Simulation summary

Formula  Symmetry  System  Theory  Remark  Result
amorphous La$_{2}$O$_{3}$  -  Cr$_{\mathrm{La}}$, average over sites  HSE06  this method failed its lab check; a learned potential made the glass  Hubbard correlation energy U_eff of the center with charge +2 0.74 eV; Hubbard correlation energy U_eff of the center with charge +1 0.79 eV; Hubbard correlation energy U_eff of the center with charge 0 0.89 eV
Li3MnV(PO4)3  P-1  -  r2SCAN+U  -  P–O nearest-neighbor distance 1.51 Å; V–O nearest-neighbor distance 1.81 Å; Li–O nearest-neighbor distance 1.93 Å; Mn–O nearest-neighbor distance 2.14 Å
Pnma CaTiO3(100) on F-43m ZnS(110)  -  -  r2SCAN+rVV10 with HSE06 band edges  -  hole barrier from CaTiO$_{3}$ into ZnS -2.32 eV; electron barrier from ZnS into CaTiO$_{3}$ -1.80 eV
Sc$_{4}$Rh$_{3}$Ag  P4/mmm, tetragonal  -  r2SCAN  -  perceptual lightness L* 72; colour parameter a* 8; CIELAB b* 17; CIELAB chroma C* 19
Ni7AlSb2P2  I4/mmm  -  r2SCAN  -  Sb 5p orbital occupancy per atom 3.3; antimony 5p band centre (filled states only, Fermi level at zero) -3.81 eV; P 3p orbital occupancy per atom 3.7; phosphorus 3p band centre (filled states only, Fermi level at zero) -4.13 eV
ErTi$_{2}$Pt$_{9}$  P4/mmm, tetragonal  -  r2SCAN  -  λ⟨ω²⟩ 35 meV²; logarithmic average phonon frequency ω$_{log}$ in r2SCAN 12.9 meV
Y$_{5}$Th$_{2}$Ir$_{6}$  I4/mmm, tetragonal  -  r2SCAN  the magnetic order is undecided  net magnetic moment μ 0.00 μB per atom
amorphous Zr$_{14.5}$Hf$_{8.3}$Ti$_{8.3}$Ta$_{2}$O$_{67}$  -  -  r2SCAN+rVV10  a learned potential made the glass  constant-volume specific heat (harmonic approximation, 500 K) 0.479 kJ/(kg K); constant-volume specific heat (harmonic approximation, 600 K) 0.495 kJ/(kg K)
Na3Ca2YbBiSb2  Amm2  -  r2SCAN+rVV10  -  computed electronic band gap 0.11 eV
Ruddlesden-Popper SrLa2Al2O7  I4/mmm  at 300 K  r2SCAN  -  phononic part of the thermal conductivity for heat flow along the crystallographic a axis 9.3 W/m·K; b-direction phonon thermal conductivity k$_{ph}$ 9.3 W/m·K; κ$_{ph}$ ∥ c 6.7 W/m·K
Np$_{2}$Se$_{5}$(001)  P4$_{2}$/nmc, tetragonal  terminated by 2 Se over Np  r2SCAN  -  local moment on the neptunium atoms nearest the surface 3.57 μ_B
SiSn  P3m1, trigonal  biaxially strained by -2.25% in the (0001) plane  PET-MAD-S 1.6 (machine-learned potential)  -  energy difference ΔE with respect to the unstrained lattice 11.05 meV per atom; mean in-plane stress σ$_{∥}$ (positive = tensile) -2.996 GPa